Calculated properties

compound & symmetry & method & bulk modulus [GPa] \\
\hline
CdIrRh6 & P4/mmm, tetragonal & hybrid DFT (HSE06) & 254 \\
ScMg2Pd2Zn2 & C2/m & DFT (r2SCAN) & 87 \\
Ca7Ir16O48Ti & C2/m, monoclinic & DFT (r2SCAN) & 125 \\
Co2Zr3Si4 & C2/m & DFT (PBEsol) & 171 \\